Calculated properties

AlGaSc3N5 [R3m] | PET-OMat-S (machine-learned potential) | cell volume V (hexagonal axes): 398.2 Å³ | number of formula units Z: 3
Ru3Ge [P6_3/mmc] | DFT (r2SCAN) | volume of the conventional unit cell (8 atoms): 110.0 Å³ | volume per atom: 13.74 Å³
Zr6CsO6N3 [P-31m] | DFT (r2SCAN) | unit-cell volume (Z = 1): 268.6 Å³
Fe5Co3Pt2 [R-3m] | PET-OMat-S (machine-learned potential) | unit cell volume (hexagonal axes): 380.4 Å³ | number of atoms in the cell: 30